* Li₈SeO₃ (Pm3̄m, cubic): LAK (remark: doubtful: it includes the strain energy of another functional's geometry) energy of mixing ΔE_mix (reference states: Li₂O and Li₂Se, both in space group Fm3̄m) 190.3 meV/atom